formula, symmetry, method, remark, result
Sc4BiSb3, Pm-3m, PET-OMAD-S (machine-learned potential), -, cell volume V 198.8 Å³; number of formula units Z 1
LiWO2, "R-3m, No. 166", DFT-PBEsol, -, cell volume V (hexagonal axes) 107.2 Å³; number of atoms in the cell 12
LuZnAl, "Imma, No. 74", DFT-r2SCAN, -, cell volume V (12 atoms) 220.6 Å³
ZnGa2GeAs4, "I-42m, No. 121", DFT-r2SCAN, -, cell volume V 362.2 Å³; number of atoms in the cell 16
TlLuF6, R-3, DFT-r2SCAN, -, cell volume V (hexagonal axes) 407.8 Å³; number of atoms in the cell 24
Li2IrSi3, P63/mmc, DFT-r2SCAN, -, cell volume V (Z = 2) 169.2 Å³
Ta3NbV2N6, "P-6, No. 174", DFT (LDA), -, cell volume V 123.4 Å³; number of formula units Z 1
Mn4Fe3RuNi4Ga4, "P-43m, No. 215", DFT-HSE06, doubtful, cell volume V (16 atoms) 209.7 Å³
Sn3SSe2, P-3m1, DFT-PBEsol, -, cell volume V 152.2 Å³; number of formula units Z 1
In3GaN4, "Pm-3m, No. 221", PET-OMAD-S (machine-learned potential), -, cell volume V 95.49 Å³; number of formula units Z 1
La2NiS, "R-3m, No. 166", r2SCAN+rVV10, -, "cell volume V (hexagonal axes, Z = 3) 305.6 Å³; volume per atom 25.47 Å³"
NbRuN, "P4/nmm, No. 129", DFT-r2SCAN, -, cell volume V 71.87 Å³; number of formula units Z 2
Zn3Ag5, "Amm2, No. 38", DFT-r2SCAN, -, cell volume V 256.9 Å³; number of formula units Z 2
NbRuCoAl, Pmmm, DFT-PBEsol, -, cell volume V (Z = 1) 54.52 Å³; volume per atom 13.63 Å³
Cu2Ti3O7, "P-1, No. 2", r2SCAN+U, -, cell volume V (24 atoms) 295.9 Å³
ordered BaHf0.875Ti0.125O3, "Pm-3m, No. 221", DFT-r2SCAN, -, cell volume V (40 atoms) 574.0 Å³
VTaC2, "P4/mmm, No. 123", DFT (LDA), -, cell volume V 39.53 Å³; number of atoms in the cell 4
ordered Zr0.5Hf0.5GeSb, "P4mm, No. 99", rev-vdW-DF2, -, cell volume V 129.0 Å³; number of atoms in the cell 6; volume per atom 21.50 Å³
Sn2BiSb4, R-3m, DFT-r2SCAN, -, "cell volume V (hexagonal axes, Z = 3) 625.8 Å³; volume per atom 29.80 Å³"
La2FeRhO6, "R-3, No. 148", SevenNet-l3i5 (machine-learned potential), -, "cell volume V (hexagonal axes, 30 atoms) 376.0 Å³; volume per atom 12.53 Å³"
HfSnO4, "Pca21, No. 29", r2SCAN+rVV10, -, cell volume V (Z = 4) 287.3 Å³
AgAl6Sn, "P4/mmm, No. 123", GAM, -, cell volume V (Z = 1) 136.2 Å³
PbZnSe2, "P3m1, No. 156", rev-vdW-DF2, -, cell volume V (Z = 1) 118.1 Å³; volume per atom 29.53 Å³
Pb2SbBr, "P3m1, No. 156", PET-MAD-S 1.6 (machine-learned potential), -, cell volume V (Z = 1) 154.5 Å³; volume per atom 38.63 Å³
GeBiSbS4, I-4m2, DFT-PBE, -, cell volume V (Z = 2) 341.1 Å³; volume per atom 24.37 Å³
Mg2SiSeS3, "P1, No. 1", DFT-HSE06, -, cell volume V 162.6 Å³; number of formula units Z 1
Sr3ZnNb2O9, P-3m1, DFT-PBE, -, cell volume V (Z = 1) 199.2 Å³; volume per atom 13.28 Å³
Co2Pt4Ni3, C2/m, EAM (force field), -, cell volume V 224.9 Å³; number of formula units Z 2; volume per atom 12.49 Å³
η-Nb3Fe3N, -, r2SCAN+rVV10, -, cell volume V (Z = 16) 1486 Å³
ScTaO4, "C2/m, No. 12", AM05, -, cell volume V (24 atoms) 326.8 Å³; volume per atom 13.62 Å³
CePdAs, "P63/mmc, No. 194", PET-OMat-S (machine-learned potential), -, cell volume V (6 atoms) 129.2 Å³
Ag2CdSiSe4, "Ama2, No. 40", MACE-MPA-0 (machine-learned potential), -, cell volume V (32 atoms) 851.6 Å³; volume per atom 26.61 Å³